{"compound": "orthorhombic LiInGeO4", "space_group": "Imma", "method": "HSE06", "calculated VBM–CBM gap [eV]": 4.1}
{"compound": "cubic ZnO", "space_group": "F-43m", "method": "WC", "calculated min. direct gap [eV]": 0.606, "experiment": "band gap 3.27 eV (zinc blende)"}